| compound | space group | system | functional | remark | result |
|---|---|---|---|---|---|
| Ba3Pd4Bi4 | Immm | - | r2SCAN+rVV10 | - | states at the Fermi level 0.44 per eV per atom |
| KBiSe2 | P4/mbm | on the lattice of KAuSe2 | PBEsol | - | density of states within about 0.2 eV of the Fermi level 0.623 states/eV per atom; elastic constant C11 45.90 GPa; elastic constant C12 -0.35 GPa; elastic constant C13 3.26 GPa; elastic constant C33 55.60 GPa; elastic constant C44 -7.16 GPa |
| CaMg3Ir | P21/m | - | r2SCAN | - | states at the Fermi level per eV per atom of its element (Ca 3d) 0.29; states at the Fermi level per eV per atom of its element (Ir 5d) 0.37 |
| SrAgZnSi2 | I-4m2 | - | MACE-MPA-0 (machine-learned potential) | - | elastic constant C44 44.20 GPa; Poisson's ratio (Hill average) 0.252; longitudinal speed of sound in a polycrystal 4.612 km/s; transverse speed of sound in a polycrystal 2.657 km/s; elastic Debye temperature 323.3 K |
| CsRb2CdH5 | I4/mcm | Cd on Rb's site | r2SCAN with HSE06 band edges | - | zero phonon line (hole capture at charge -1) 1.93 eV; relaxation energy (hole capture at charge -1) 1.40 eV; mean phonon energy (hole capture at charge -1) 42 meV; lower bound on the Huang Rhys factor (hole capture at charge -1) 33.8; classical barrier to nonradiative capture (hole capture at charge -1) 0.05 eV |
| CrV5(PO4)6 | P1 | - | r2SCAN+U | - | other spins edge below the valence band top 0.06 eV; other spins edge above the conduction band bottom 0.08 eV |
| ferroelectric CsH2AsO4 | - | n-type carriers | HSE06 with spin–orbit coupling | - | highest power factor over relaxation time (300 K) 2.9 ×10¹⁰ W/(m K² s); highest power factor over relaxation time (600 K) 8.0 ×10¹⁰ W/(m K² s); highest power factor over relaxation time (900 K) 14 ×10¹⁰ W/(m K² s) |
| C2H5NaO6P2Zn | P21/c | F_O defect, at (0.38, 0.54, 0.08) on a 4e lattice site | r2SCAN+rVV10 with HSE06 band edges | - | transition level above valence band (+1/-1) 3.74 eV; transition level below conduction band (+1/-1) 2.84 eV |
| L10 CrPt | P4/mmm | - | r2SCAN | - | mean interband ε2 from 800 to 2500 nm 35 |
| tetragonal CuAlTe2(110) on hexagonal WSe2(0001) | - | - | r2SCAN+rVV10 | - | work of separation 0.215 J/m²; shortest distance across 3.58 Å; interface dipole -0.0685 eV |
| Na2Y2SnS6 | C2/m | - | r2SCAN shifted to the HSE06 gap | - | refractive index at 589 nm (perpendicular to the ab plane) 2.28; refractive index at 589 nm (along a) 2.55; refractive index at 589 nm (along b) 2.55 |
| Rb2SrP2O7 | C2/c | - | r2SCAN | - | elastic constant (C44) 18.7 GPa; elastic constant (C55) 24.6 GPa; elastic constant (C66) 22.3 GPa; elastic constant (C15) -11.6 GPa; elastic constant (C25) 10.5 GPa; elastic constant (C35) -4.1 GPa |
| CaMgAu | Pnma | - | r2SCAN | - | percent change of axes for 1 percent of volume (a) 0.37; percent change of axes for 1 percent of volume (b) 0.28; percent change of axes for 1 percent of volume (c) 0.35 |
| YPd2Ga4 | Pnma | - | r2SCAN | - | mean Bader basin volume (Y) 15.4 Å³; mean Bader basin volume (Pd) 20.5 Å³; mean Bader basin volume (Ga) 16.1 Å³ |
| La6Sb3Te2Se | C2/m | - | r2SCAN+rVV10 | - | formation energy -1.78 eV per atom |
| RbAu(SeO4)2 | C2/m | p-type conduction | HSE06 with spin–orbit coupling | The holes are so heavy that they may hop rather than move in bands, which the calculation assumes | highest power factor over relaxation time (300 K) 13 ×10¹⁰ W/(m K² s); highest power factor over relaxation time (600 K) 14 ×10¹⁰ W/(m K² s); highest power factor over relaxation time (900 K) 14 ×10¹⁰ W/(m K² s) |
| SbOF3 | P-1 | F vacancy, site 2i at 0.4 0.13 0.27 | r2SCAN+rVV10 with HSE06 band edges | - | emission width at 300 K (hole capture at charge 0) 0.79 eV |
| InGa2Al2As5 | I-4m2 | - | PET-MAD-S 1.6 (machine-learned potential) | - | formation energy -0.49 eV per atom |
| Ga6Al2Se5S3 | P3m1 | +3% isotropic strain within the (0001) plane | HSE06+D3 | - | strain normal to the (0001) plane -1.413 % |
| Zn4Se2STe | I-42m | - | r2SCAN+D4 | - | formation energy -0.80 eV per atom |
| Bi4Ta3O14 | C2/c | - | r2SCAN | - | states at the Fermi level per eV per atom of its element (Bi 6s) 0.26; states at the Fermi level per eV per atom of its element (Bi 6p) 0.042; states at the Fermi level per eV per atom of its element (Ta 5d) 0.063; states at the Fermi level per eV per atom of its element (O 2p) 0.27 |
| BaTe2 | Pnma | - | r2SCAN+rVV10 | - | shear modulus 22.9 GPa; Young's modulus 56.9 GPa; Poisson ratio 0.24; density 5.96 g/cm³; hydrostatic bulk modulus 37.0 GPa; universal anisotropy index 0.42 |
| KGdBeF6 | P21/m | - | r2SCAN | - | formation energy -3.85 eV per atom |
| Ti2RuRh | P4/mmm | - | r2SCAN | - | bulk modulus 218 GPa |